TASK predicts that BaSn3O4 (P-62c, no. 190) has a conduction-band effective mass of 0.62 m0. r2SCAN+rVV10 gives the (0001) Rh3InBi2 surface (P-6m2, no. 187) an E_surf of 1.17 J m⁻². PBEsol predicts that Cu2PS4 (I-42m, no. 121) (remark: without LO-TO splitting) has a highest phonon wavenumber at q = 0 (without LO–TO splitting) of 505 cm^-1. r2SCAN gives ScNi2Ga2 (I4/mmm) a number of 4p electrons per gallium atom in filled states of 2.5 and an occupied Ga 4p band centre relative to EF of -3.28 eV. r2SCAN+U gives BiVO(PO4) (P-1, no. 2) a Bi-projected ⟨ωph⟩ of 108 cm^-1, a V-projected ⟨ωph⟩ of 253 cm^-1, a P-projected ⟨ωph⟩ of 632 cm^-1 and an O-projected ⟨ωph⟩ of 484 cm^-1. SevenNet-l3i5 (machine-learned potential) gives Hf3Ru2Ir (P4/mmm, no. 123) an enthalpy of formation of -0.85 eV/atom. r2SCAN shifted to the HSE06 gap gives HgPuV2O8 (C2/m, no. 12) a principal refractive index at 589 nm (axis inclined 17° to c) of 1.99, an index of refraction for b-polarized light (589 nm) of 2.02 and a principal refractive index at 589 nm (24° from a) of 2.10. r2SCAN gives Y2PdAu3 (Pmm2, no. 25) a crystallographic density Dx of 11.2 g cm⁻³. r2SCAN+rVV10 predicts that a Pd3S (001) [Cmcm]/LiAlGe (110) [F-43m] stack (remark: this method failed a lab check: work of separation) has an ideal work of separation (W_sep) of 2.34 J m⁻². HSE06 predicts that C16H30N4O2S2 (P-1, no. 2) has a calculated energy band gap of 3.84 eV. r2SCAN+rVV10 predicts that amorphous B57C25N18 at 1.877 g/cm³ (remark: a learned potential made the glass; this method failed its lab check; its conductivities tend to be low) has an Allen-Feldman thermal conductivity at room temperature of 1.32 W/(m K) and a heat diffusivity at room temperature of 0.720 mm²/s. linear response in r2SCAN gives In (I4/mmm) an EPC constant λ (r2SCAN, SOC-corrected where applicable) of 1.13. r2SCAN predicts that Hf2AuIn (P4/mmm, no. 123) has a hafnium 5d density of states at the Fermi energy per eV per hafnium atom of 1.01, a gold 5d density of states at the Fermi energy per eV per gold atom of 0.13, an indium 5s density of states at the Fermi energy per eV per indium atom of 0.015 and an indium 5p density of states at the Fermi energy per eV per indium atom of 0.18. HSE06 gives PdSb2 (Pnnm, no. 58) a lowest optical-branch frequency at the BZ center (negative for an imaginary mode) of 72.09 cm^-1. HSE06 predicts that HgBe4SSe4 (R3m, no. 160) has a crystallographic density Dx of 5.238 g cm⁻³, a mean nearest-neighbour distance of 2.224 angstrom, a lattice constant a of 3.706 angstrom, a c-axis length of 46.75 angstrom and an average nearest-neighbor distance at the 4-coordinate Be site of 2.234 angstrom. r2SCAN+rVV10 predicts that Ba2SrS3 (P-3m1, no. 164) has a volume of 30.8 Å^3/atom.